Computed values

yttrium orthoferrite in No. 185; r²SCAN+U; volume of the unit cell (Z = 6): 375.6 Å³
ZrCoAs in P4/nmm; r²SCAN; cell volume: 106.2 Å³; number of atoms in the cell: 6
GaMgLi2 in No. 216; GGA-PBE; volume of the unit cell (Z = 4): 278.9 Å³
AgLi2LaP2 in P-3m1; GGA-PBEsol; cell volume V (6 atoms): 104.4 Å³
lithia in No. 224; RPBE; volume of the conventional unit cell: 77.84 Å³; number of formula units Z: 2
ordered In0.5Ga0.5As in No. 122; r²SCAN+D3(BJ); unit cell volume (16 atoms): 401.3 Å³
Zr2Fe in I4/mcm; GGA-PBEsol; unit cell volume: 215.5 Å³; number of formula units Z: 4; volume per atom: 17.96 Å³
Ba3Sr in Cmmm; MS1; volume of the unit cell: 510.7 Å³; number of atoms in the cell: 8
Cd2BaC3N6 in No. 12; BLYP; cell volume V (Z = 2): 393.2 Å³
SnAlNb4 in No. 97; HSE; volume of the conventional unit cell: 220.3 Å³; number of formula units Z: 2
PdBaGe3 in No. 107; HSE; cell volume V (10 atoms): 216.7 Å³; volume per atom: 21.67 Å³
Bi2SrTe4 in No. 166; r²SCAN+rVV10; volume of the conventional unit cell (hexagonal axes): 753.7 Å³; number of atoms in the cell: 21; volume per atom: 35.89 Å³